Crystal; Case; Method; Energy relative to the rock-salt phase [meV atom⁻¹]
SeZn; started as R3m; RPA@r2SCAN; -308.3